Computed values

Ba$_{2}$Pd$_{3}$PtTl$_{2}$In$_{2}$ (space group #115) by r2SCAN → cell volume V 253.4 Å³, number of atoms in the cell 10
TiTaWN3 (space group Pm) by PBEsol → volume of the conventional unit cell (Z = 2) 120.2 Å³
silicon ditelluride (SiTe$_{2}$) (space group #72) by r2SCAN → cell volume 450.8 Å³, number of formula units Z 4, volume per atom 37.57 Å³
Sr3Cu2O4Br2 (space group I4/mmm) by vdW-DF-cx → unit cell volume (22 atoms) 374.0 Å³
KSc$_{2}$InSe$_{4}$ (space group #12) by r2SCAN+rVV10 → conventional cell volume (Z = 2) 405.6 Å³
HfTi$_{4}$N$_{5}$ (space group #71) by MACE-MPA-0 (machine-learned potential) → volume of the conventional unit cell (20 atoms) 201.2 Å³
KNa2PO4 (space group P-1) by r2SCAN+rVV10 → unit cell volume 217.8 Å³, number of atoms in the cell 16, volume per atom 13.61 Å³
LiTiON (space group #59) by r2SCAN+rVV10 → volume of the unit cell (Z = 2) 72.00 Å³
Mg$_{2}$In$_{2}$O$_{3}$Te$_{2}$ (space group #164) by rev-vdW-DF2 → unit-cell volume 166.7 Å³, number of atoms in the cell 9, volume per atom 18.53 Å³
Ag2CuInSe4 (space group I-42m) by r2SCAN → volume of the unit cell 366.4 Å³, number of formula units Z 2
Co$_{3}$Ga$_{2}$Ge$_{2}$ (space group #71) by MACE-MPA-0 (machine-learned potential) → cell volume V 184.4 Å³, number of formula units Z 2, volume per atom 13.17 Å³
CaLaSe$_{2}$ (space group #123) by r2SCAN+SOC → unit cell volume 109.9 Å³, number of formula units Z 1, volume per atom 27.47 Å³
wurtzite InN (space group P63mc) by WC → unit cell volume (4 atoms) 61.85 Å³
NbSI$_{2}$ (space group #1) by r2SCAN+D4 → volume of the conventional unit cell (Z = 6) 761.5 Å³
TaGe (space group I41md) by HSE06 → cell volume V 141.9 Å³, number of atoms in the cell 8
B19 TiPt by PBE → unit-cell volume (4 atoms) 62.75 Å³
chalcopyrite copper indium selenide by PBEsol → unit cell volume 385.1 Å³, number of atoms in the cell 16
spinel calcium chromite by r2SCAN → volume of the unit cell 653.5 Å³, number of atoms in the cell 56
Ca3SbN (space group Pm-3m) by PET-OMat-S (machine-learned potential) → cell volume (Z = 1) 115.6 Å³
Pb$_{5}$Si$_{3}$ (space group #215) by optB86b-vdW → unit-cell volume 268.3 Å³, number of formula units Z 1
Zn$_{2}$HgTe$_{3}$ (space group #1) by HSE06 → unit cell volume 334.2 Å³, number of formula units Z 2, volume per atom 27.85 Å³
PrGaC (space group #12) by r2SCAN → unit cell volume (Z = 4) 235.8 Å³
Ag2CdI4 (space group I-42m) by r2SCAN+rVV10 → cell volume 512.8 Å³, number of atoms in the cell 14
rutile iridium dioxide by PBE → volume of the unit cell (Z = 2) 65.20 Å³